Calculated properties

LiBe2BS4 in Pc; DFT-PBE; unit-cell volume (Z = 2): 236.0 Å³